Simulation summary

## ordered Mg0.75Zn0.25Te (P-43m)
G₀W₀@r2SCAN, before the exciton results
theoretical fundamental gap from G0W0 without electron–hole interaction: 3.49 eV